Computed values

r2SCAN+rVV10 with HSE06 band edges run on GaGeTe in R-3m, I_{Te} center finished: E_ZPL (hole capture, initial charge -1) = 0.61 eV, Franck-Condon shift d_FC for capture of a hole by a center of charge -1 = 0.34 eV, avg. phonon energy (h⁺ capture at q = -1) = 15 meV, Huang–Rhys factor S (lower bound, hole capture, q = -1) = 22.7, classical hole capture barrier from the configuration coordinate diagram (initial charge -1) = 0.05 eV